Simulation summary

a-N0.5714Si0.4286, Fe_i center / hybrid DFT (HSE06) (remark: this method failed its lab check in oxides; a learned potential made the glass; often metastable) / site-to-site spread (1σ) of the (+3/+2) transition level above the valence band maximum 0.31 eV
a-Zr0.3333O0.6667, Ti_Zr center / hybrid DFT (HSE06) (remark: this method failed its lab check; a learned potential made the glass) / site-to-site spread (1σ) of the (+1/0) transition level above the valence band maximum 0.14 eV / site-to-site spread (1σ) of the (0/-1) transition level above the valence band maximum 0.18 eV / site-to-site spread (1σ) of the (-1/-2) transition level above the valence band maximum 0.24 eV
a-Te0.3333O0.6667, Cu_i center / hybrid DFT (HSE06) (remark: this method failed its lab check; a learned potential made the glass) / site-to-site spread (1σ) of the (+2/+1) transition level above the valence band maximum 0.17 eV / site-to-site spread (1σ) of the (+1/0) transition level above the valence band maximum 0.27 eV / site-to-site spread (1σ) of the (0/-1) transition level above the valence band maximum 0.28 eV / site-to-site spread (1σ) of the (+1/-1) transition level above the valence band maximum 0.10 eV
a-Al0.25Si0.125O0.625, Ag_i center / hybrid DFT (HSE06) (remark: this method failed its lab check; a learned potential made the glass; HSE06 spreads holes too much in silica) / site-to-site spread (1σ) of the (+1/0) transition level above the valence band maximum 0.12 eV / site-to-site spread (1σ) of the (0/-1) transition level above the valence band maximum 0.35 eV / site-to-site spread (1σ) of the (+1/-1) transition level above the valence band maximum 0.13 eV
a-Sn0.3333O0.6667, Mo_Sn center / hybrid DFT (HSE06) (remark: this method failed its lab check; a learned potential made the glass; only 2 of 6 sites gave a value) / site-to-site spread (1σ) of the (0/-1) transition level above the valence band maximum 0.20 eV / site-to-site spread (1σ) of the (+1/-1) transition level above the valence band maximum 0.12 eV
a-Ti0.3333O0.6667, Br_O center / hybrid DFT (HSE06) (remark: this method failed its lab check; a learned potential made the glass) / site-to-site spread (1σ) of the (+1/0) transition level above the valence band maximum 0.17 eV
a-Si0.4N0.4O0.2, Ge_Si center / hybrid DFT (HSE06) (remark: this method failed its lab check in oxides; a learned potential made the glass) / site-to-site spread (1σ) of the (0/-1) transition level above the valence band maximum 0.65 eV / site-to-site spread (1σ) of the (-1/-2) transition level above the valence band maximum 0.58 eV / site-to-site spread (1σ) of the (0/-2) transition level above the valence band maximum 0.34 eV
a-Si0.3333O0.6667, Br_O center / hybrid DFT (HSE06) (remark: this method failed its lab check; a learned potential made the glass; HSE06 spreads holes too much in silica; the carrier often lies away from the defect) / site-to-site spread (1σ) of the (+1/0) transition level above the valence band maximum 0.24 eV / site-to-site spread (1σ) of the (0/-1) transition level above the valence band maximum 0.74 eV / site-to-site spread (1σ) of the (+1/-1) transition level above the valence band maximum 0.39 eV
a-Al0.5N0.5, v_N center / hybrid DFT (HSE06) (remark: this method failed its lab check in oxides; a learned potential made the glass; the carrier often lies away from the defect) / site-to-site spread (1σ) of the (+1/-1) transition level above the valence band maximum 0.19 eV
a-In0.4O0.6, N_i center / hybrid DFT (HSE06) (remark: this method failed its lab check; a learned potential made the glass; often metastable) / site-to-site spread (1σ) of the (-1/-3) transition level above the valence band maximum 0.06 eV
a-Y0.4O0.6, Zr_Y center / hybrid DFT (HSE06) (remark: this method failed its lab check; a learned potential made the glass) / site-to-site spread (1σ) of the (+1/0) transition level above the valence band maximum 0.31 eV / site-to-site spread (1σ) of the (0/-1) transition level above the valence band maximum 0.27 eV
a-Hf0.3333O0.6667, Se_O center / hybrid DFT (HSE06) (remark: this method failed its lab check; a learned potential made the glass) / site-to-site spread (1σ) of the (+2/+1) transition level above the valence band maximum 0.39 eV / site-to-site spread (1σ) of the (+1/0) transition level above the valence band maximum 0.09 eV / site-to-site spread (1σ) of the (0/-1) transition level above the valence band maximum 0.29 eV / site-to-site spread (1σ) of the (+2/0) transition level above the valence band maximum 0.19 eV